Ge6Ta2W (C222) | r2SCAN | unit cell volume: 282.9 Å³ | number of atoms in the cell: 18
HfMgSc2 (P4/mmm) | r2SCAN | unit cell volume: 93.72 Å³ | number of atoms in the cell: 4 | volume per atom: 23.43 Å³
BiKO3 (R-3) | r2SCAN+rVV10 | unit cell volume (hexagonal axes): 504.9 Å³ | number of formula units Z: 6 | volume per atom: 16.83 Å³
TaPtZn (P-62m) | r2SCAN | volume of the conventional unit cell: 138.6 Å³ | number of formula units Z: 3
CoPd2Ni (R3m) | MACE-MPA-0 (machine-learned potential) | cell volume (hexagonal axes, Z = 6): 321.9 Å³
AlF7FeNa (Imma) | r2SCAN+U | unit cell volume (Z = 4): 542.4 Å³
Na2Ti2Sb2O (I4/mmm) | r2SCAN+D4 | volume of the unit cell (Z = 2): 283.9 Å³
RhRu2Sn3U3 (P-6) | r2SCAN (remark: doubtful) | unit-cell volume (9 atoms): 189.2 Å³ | volume per atom: 21.02 Å³
PbSnSSe (Pmm2) | WC | unit-cell volume: 108.1 Å³ | number of formula units Z: 1
Ag5BiO4 (P21/c) | HSE06 | unit cell volume: 682.0 Å³ | number of atoms in the cell: 40
WZrS3Te (P-6m2) | PBE+D3(BJ) | unit cell volume: 245.6 Å³ | number of atoms in the cell: 12
GeNi2Si (P2_1) | MACE-MPA-0 (machine-learned potential) | unit cell volume: 96.80 Å³ | number of formula units Z: 2
AcGeO6Sb (P-31c) | r2SCAN | volume of the unit cell (Z = 2): 249.7 Å³
B3CZr4 (Pm-3m) | PBEsol | volume of the conventional unit cell: 111.3 Å³ | number of formula units Z: 1 | volume per atom: 13.91 Å³
AgO2Y (P2/m) | MACE-MPA-0 (machine-learned potential) | volume of the conventional unit cell (8 atoms): 129.3 Å³
GeHf5N8 (I-4) | PBE | volume of the unit cell (Z = 2): 373.3 Å³
Sc6CoRu5 (Immm) | r2SCAN | volume of the unit cell: 389.0 Å³ | number of atoms in the cell: 24
As7Nb8P (P1) | PBE | unit cell volume: 279.8 Å³ | number of formula units Z: 1
Au2Ga4Y3 (C2/m) | r2SCAN | unit cell volume: 371.9 Å³ | number of atoms in the cell: 18
Lu2O7Si2 (P4_32_12) | r2SCAN | conventional cell volume (44 atoms): 513.5 Å³
Ba2Ir3O9 (P-62c) | r2SCAN | conventional cell volume: 871.9 Å³ | number of formula units Z: 4
CoCuPt2 (P4/mmm) | HSE12s | volume of the conventional unit cell (4 atoms): 56.18 Å³ | volume per atom: 14.05 Å³
Au5Bi2CoIn2 (P3m1) | BEEF-vdW | unit cell volume (Z = 1): 233.6 Å³ | volume per atom: 23.36 Å³
Li3PuCl8 (R-3m) | r2SCAN+rVV10 | unit-cell volume (hexagonal axes, 36 atoms): 834.1 Å³ | volume per atom: 23.17 Å³